r2SCAN + SOC run on Sr2MnNi3As4 in P-4m2 finished: spin magnetisation = 0.25 T
r2SCAN + SOC run on rhombohedral Ti4SnTe8 in R-3m finished: spin magnetisation = 0.07 T
r2SCAN + SOC run on tetragonal CoPtCu in P4/nmm finished: spin magnetisation = 0.68 T
r2SCAN + SOC run on rhombohedral Y2Ru3Zn in R-3m finished: spin magnetisation = 0.19 T
r2SCAN + SOC run on FeCo6Rh in Amm2 finished: spin magnetisation = 1.91 T
r2SCAN + SOC run on rhombohedral Ni3Pd3Pt in R-3 finished: spin magnetisation = 0.50 T
r2SCAN + SOC run on hexagonal Ta2CrB6 in P6/mmm finished: spin magnetisation = 0.37 T
r2SCAN + SOC run on Fe2Co5 in C2/m finished: spin magnetisation = 2.25 T